Simulation summary

compound  symmetry  theory  remark  net magnetic moment [μB per formula unit]
Tl2BaPaF8  I-4m2  r²SCAN  -  1.00
MgHg4Te5  P3m1, No. 156  r²SCAN+rVV10  -  0.00
NaV(SO4)F2  P21/m, No. 11  r²SCAN+U  -  0.00
iron pyroborate  P-1, No. 2  revPBE  in its own antiferromagnetic order  0.00